Simulation summary

K₆Au₂IBr₃ [C2] was studied in DFT-r2SCAN, where its volume of the unit cell (24 atoms) equals 909.7 Å³.

BaCaGa4O8 [Imm2] was studied in DFT-r2SCAN, where its unit cell volume equals 390.3 Å³, its number of atoms in the cell equals 28 and its volume per atom equals 13.94 Å³.

Fr₂VI₆ [R3̄m] was studied in r2SCAN+U+rVV10, where its unit cell volume (hexagonal axes, 27 atoms) equals 1122 Å³.

MoNiSi [Pnma] was studied in DFT-r2SCAN, where its cell volume V equals 150.6 Å³ and its number of atoms in the cell equals 12.

K4PdO4 [I4/m] was studied in DFT-r2SCAN, where its volume of the unit cell equals 325.1 Å³, its number of atoms in the cell equals 18 and its volume per atom equals 18.06 Å³.

ZrScCu₂Si₂ [P2₁/m] was studied in PET-OMAD-S (machine-learned potential), where its cell volume V (12 atoms) equals 181.8 Å³ and its volume per atom equals 15.15 Å³.

MgCuAs [P6₃mc] was studied in PET-OMAD-S (machine-learned potential), where its cell volume V (Z = 2) equals 97.24 Å³ and its volume per atom equals 16.21 Å³.

inverse perovskite La₃SnN was studied in r2SCAN+rVV10, where its unit cell volume (5 atoms) equals 131.8 Å³.

Within DFT-r2SCAN, TaNiPt [Ama2] is found to have a cell volume V (12 atoms) of 175.0 Å³ and a volume per atom of 14.58 Å³.

BaSr₂Mg₃O₆ [C2] was studied in MACE-MPA-0 (machine-learned potential), where its unit cell volume (24 atoms) equals 392.8 Å³ and its volume per atom equals 16.37 Å³.

Within rVV10, WSnS₂Te₂ [Cm] is found to have a conventional cell volume of 318.4 Å³ and a number of atoms in the cell of 12.

Within OFR2, Cd₂ZnS₂Se [I4mm] is found to have a conventional cell volume (Z = 2) of 235.7 Å³ and a volume per atom of 19.64 Å³.

RaGaSiH [P3m1] was studied in DFT-r2SCAN, where its unit-cell volume (4 atoms) equals 88.52 Å³ and its volume per atom equals 22.13 Å³.

Within HSEsol, LiSr8Co14RuO32 [Pm] is found to have a unit cell volume of 602.6 Å³ and a number of atoms in the cell of 56.

Within DFT-PBE, La₂AsTe [R3̄m] is found to have a volume of the unit cell (hexagonal axes) of 382.1 Å³ and a number of formula units Z of 3.

Within DFT-PBEsol, VCoNi₂ [P4/mmm] is found to have a volume of the conventional unit cell of 42.58 Å³, a number of formula units Z of 1 and a volume per atom of 10.65 Å³.

Within PET-OMAD-S (machine-learned potential), SnPb₄SeTe₄ [R3m] is found to have a unit-cell volume (hexagonal axes) of 957.6 Å³ and a number of atoms in the cell of 30.

Within bond-order (force field), ZnTe [F-43m] is found to have a unit-cell volume of 219.1 Å³, a number of atoms in the cell of 8 and a volume per atom of 27.39 Å³.

Ge4Si3C [P3m1] was studied in HSE12, where its unit-cell volume (Z = 1) equals 151.2 Å³.

Ti₂NP [R3m] was studied in MACE-MPA-0 (machine-learned potential), where its cell volume (hexagonal axes, Z = 3) equals 145.4 Å³.

Within r2SCAN+rVV10, LiSr₂Sn₃ [Cmcm] is found to have a cell volume V of 773.3 Å³ and a number of formula units Z of 4.

Within DFT-r2SCAN, NaPF₆ [P4₂/mcm] is found to have a conventional cell volume of 185.0 Å³ and a number of atoms in the cell of 16.

Within DFT-r2SCAN, RhIrO₄ [Cmmm] is found to have a conventional cell volume of 126.0 Å³, a number of formula units Z of 2 and a volume per atom of 10.50 Å³.

Within optB88-vdW, rock-salt HfC is found to have a cell volume of 100.4 Å³ and a number of formula units Z of 4.